First-principles data

According to r2SCAN+U, Sr4MnO5 (space group R-3m) has a unit cell volume (hexagonal axes) of 1002 Å³, a number of formula units Z of 6 and a volume per atom of 16.70 Å³.
According to PET-OMat-S (machine-learned potential), LaCoSi2 (space group Cmcm) has a unit cell volume (Z = 4) of 287.8 Å³.
At the SevenNet-l3i5+D3(BJ) (machine-learned potential) level, Zn$_{4}$SiGeO$_{8}$ (space group C2/m, no. 12) shows a unit cell volume of 290.6 Å³ and a number of formula units Z of 2.
According to GGA-PBEsol, BaLaPd$_{4}$GeSi$_{3}$ (space group P4/nmm, no. 129) has a unit cell volume of 386.0 Å³, a number of atoms in the cell of 20 and a volume per atom of 19.30 Å³.